| Formula | Symmetry | System | expt. | Functional | Remark | Result |
|---|---|---|---|---|---|---|
| rhombohedral BaRh | R-3m | - | - | r²SCAN+rVV10 | - | log moment slope with log volume -0.28; hydrostatic bulk modulus 16.4 GPa |
| orthorhombic V2W3Cr | Cmmm | - | - | DFT-r2SCAN | - | elastic constant (C44) 86.5 GPa; elastic constant (C55) 86.3 GPa; elastic constant (C66) 143 GPa |
| triclinic Na2PbP2O7 | P-1 | - | - | DFT-r2SCAN | - | electron density of states mass 1.6 m_e; effective density of conduction states at 300 K 4.9e+19 per cm³; distance to the next conduction band 0.40 eV; hole mass 4.4 m_e; hole density of states mass 6.2 m_e; effective density of valence states at 300 K 3.9e+20 per cm³ |
| orthorhombic Cd3Zn2TeSe4 | Imm2 | - | - | r²SCAN+rVV10 | - | energy of formation -0.7 eV per atom |
| triclinic C22H46N6S2 | P-1 | - | - | r²SCAN+rVV10 | - | hole mass (at 12° from [011]) 34 m_e; hole mass (at 15° from [01−1]) 41 m_e |
| orthorhombic CsTc2F11 | Ibam | - | - | DFT-r2SCAN | - | quadrupole coupling size (Tc) 22.9 MHz; highest NQR line (Tc) 3.81 MHz |
| orthorhombic Ba2ZnZrS5 | Cmc21 | - | - | r²SCAN+rVV10 | - | distance to the next valence band 0.00 eV |
| hexagonal Ti3Sn | - | - | - | DFT-r2SCAN | - | density of states within about 0.2 eV of the Fermi level 1.028 states/eV per atom |
| orthorhombic Ni3IrO5 | Pmn21 | - | - | r²SCAN+U | - | energy of formation -1.1 eV per atom |
| Be2C | Fm-3m | - | formation enthalpy -117.15 kJ/mol (298.15 K) | DFT-HSE06 | - | energy of formation -0.3 eV per atom |
| cubic scandium(III) oxide | - | oxygen divacancy | - | DFT-r2SCAN | - | lowest energy found relative to the nearest pair (charge +4, 4.2 Å apart) 0.77 eV; lowest energy found relative to the nearest pair (charge +4, 4.34 Å apart) 0.07 eV; lowest energy found relative to the nearest pair (charge +4, 4.48 Å apart) -0.18 eV |
| orthorhombic Sn3Bi | Immm | - | - | r²SCAN+rVV10 | - | wavelength (dip in reflectance) 560 nm; reflectance (dip in reflectance) 82 % |
| tetragonal RbK(N3)2 | I422 | - | - | r²SCAN shifted to the HSE06 gap | - | refractive index at long wavelengths 1.72; electronic permittivity 2.96; refractive index at 589 nm 1.76; birefringence at long wavelengths 0.390; birefringence at 589 nm 0.430; Abbe number 28 |
| orthorhombic LaCrSi2 | Cmcm | - | - | DFT-HSE06 | not the ground state | lowest optical phonon at the zone centre (negative if imaginary) 104.7 cm⁻¹ |
| tetragonal CdZn3Se4 | P-4m2 | - | - | r²SCAN+rVV10 and r²SCAN | - | mean longitudinal polar phonon 29 meV |
| BaFeN2 | Cmce | temperature: 300 | - | Boltzmann equation in PET-OMat, on a structure that the potential relaxed and DFT didn't | - | share of the lattice thermal conductivity that is tunnelling between modes at 300 K by the Boltzmann equation in a learned potential 6.69 %; share of the heat-carrying phonons' scattering that is by four-phonon collisions at 300 K by the Boltzmann equation in a learned potential 7.0 %; free path beyond which half of the heat is carried at 300 K by the Boltzmann equation in a learned potential 22.5 nm; lattice thermal conductivity along a at 300 K by the Boltzmann equation in a learned potential 3.91 W/(m K); lattice thermal conductivity along b at 300 K by the Boltzmann equation in a learned potential 1.97 W/(m K); lattice thermal conductivity along c at 300 K by the Boltzmann equation in a learned potential 3.76 W/(m K) |